Task: estimate the PBEsol result for PtLa3Si2 [#62].
Answer: net moment per formula unit 0.00 μB

Q: What does PBEsol give for CuFeAg2As2O8 [#81] (remark: another spin order may be lower)?
A: The net moment per formula unit is 5.00 μB.

Task: estimate the r2SCAN+rVV10 result for WMn2Fe2Ge [Amm2].
Answer: net moment per formula unit 0.00 μB

Task: estimate the HISS result for CuCo5 [P-62m] (remark: another spin order may be lower).
Answer: net moment per formula unit 9.79 μB

Q: What does r2SCAN+rVV10 give for Cd3Hg2S4Cl2 [#8]?
A: The net moment per formula unit is 0.00 μB.

Q: What does r2SCAN+rVV10 give for CaBa2P2 [#14]?
A: The net moment per formula unit is 0.00 μB.

Q: What does PBE give for MnLaSi2 [#63] (remark: other calculations of this phase find no net moment)?
A: The net moment per formula unit is 1.85 μB.

Task: estimate the HSE06 result for Cr2SmSi2 [#139] (remark: doubtful: the run may have ended in a false, metastable or unconverged electronic or spin state; other calculations of this phase find no net moment).
Answer: net moment per formula unit 5.53 μB

Q: What does HSE06 give for CsScSe2 [C2/c]?
A: The net moment per formula unit is 0.00 μB.

Task: estimate the LDA result for CdAu2Co4Li [#47] (remark: another spin order may be lower).
Answer: net moment per formula unit 6.0 μB

Task: estimate the HSE06 result for Cu2CsCl3 [#63].
Answer: net moment per formula unit 0.00 μB

Task: estimate the r2SCAN result for GaRh5Zr2 [#123].
Answer: net moment per formula unit 0.00 μB

Q: What does r2SCAN give for Ru3SrO9 [#11]?
A: The net moment per formula unit is 0.00 μB.

Task: estimate the PBEsol result for Mn3N2 [#139] (remark: not the ground state).
Answer: net moment per formula unit 6.49 μB

Task: estimate the r2SCAN result for SbTiO3 [#99] (remark: not the ground state).
Answer: net moment per formula unit 0.00 μB

Q: What does r2SCAN give for ReTaB [#46]?
A: The net moment per formula unit is 0.00 μB.